DFT results

We ran optPBE-vdW on WRh3Al2 (P4/mmm) and found that its cell volume (Z = 1) is 84.21 Å³ and its volume per atom is 14.04 Å³.